Simulation summary

| Formula | Space group | Method | Remark | Net moment [μB per formula unit] |
|---|---|---|---|---|
| Ti₇PbSi₁₆O₄₈ | P2, #3 | r2SCANh | - | 0.00 |
| Mo₂Ti₃Ge₃ | P6₃/mcm, #193 | r2SCAN | - | 0.00 |
| Sc₃KAs₂Te₂ | R3̄m, #166 | r2SCAN | - | 0.00 |
| VBe₂O₄ | Cmce, #64 | r2SCAN+U | - | 0.00 |
| Ba₂LiSi₃ | P6/mmm, #191 | PBE | - | 0.00 |
| Rb6BaSnNb6O21 | R3 | PBEsol | - | 0.00 |
| Pd₅CrP | P4/mmm, #123 | LDA | other calculations of this phase find no net moment | 3.3 |
| HfCu₂Te₃ | C2/m, #12 | r2SCAN | - | 0.00 |
| Sr2Eu2Sb2O | I4/mmm | r2SCAN+rVV10 | - | 14.0 |
| KVS₂O₈ | C2/m, #12 | r2SCAN+U | - | 0.00 |
| Ag₅Y₂ | Ibam, #72 | r2SCAN | - | 0.00 |
| SnHgNa₂S₄ | I4̄, #82 | HSEsol | - | 0.00 |
| CaBaSi | Pnma, #62 | r2SCAN+rVV10 | - | 0.00 |
| Zn₂CdMgS₄ | I4̄2m, #121 | r2SCAN | - | 0.00 |
| RbHf4N5 | P-6m2 | r2SCAN | - | 0.00 |
| Al₂Zn₄Ni₉Ca₃ | Cmmm, #65 | r2SCAN | - | 0.00 |
| Cu2TiTe3 | Imm2 | r2SCAN | - | 0.00 |
| filled skutterudite Ru₄BaSb₁₂ | - | r2SCAN | - | 0.00 |
| Al₃Pt | Pnma, #62 | r2SCAN | - | 0.00 |
| GaCu₂La₂ | P4/mbm, #127 | r2SCAN | - | 0.00 |
| Bi₃O₂S₃ | Cmce, #64 | r2SCAN+rVV10 | - | 0.00 |
| CsMnAs | P4/nmm | r2SCAN+rVV10 | - | 0.00 |
| V₁₇Lu₂C₃ | R3̄m, #166 | PBE | - | 0.00 |
| MnCrSe₄ | C2/m, #12 | r2SCAN | - | 5.29 |
| AlTi₄CO₂ | P6₃/mmc, #194 | r2SCAN | - | 0.00 |
| AgCo₃Ir₂ | P3m1, #156 | PBEsol+SOC | another spin order may be lower | 5.75 |
| ScPd2Ge | Fm-3m | r2SCAN | - | 0.00 |
| V₄ZnSe₈ | F4̄3m, #216 | r2SCAN | - | 6.00 |
| H₄NiO₂BrCl | Cm, #8 | HSE06 | another spin order may be lower | 2.00 |
| Na3BO3 | P21/c | r2SCAN | - | 0.00 |
| LiSb₂O₃I | P321, #150 | r2SCAN+rVV10 | - | 0.00 |
| Bi₃Ir₂CoHf₃ | Imm2, #44 | r2SCAN | - | 0.00 |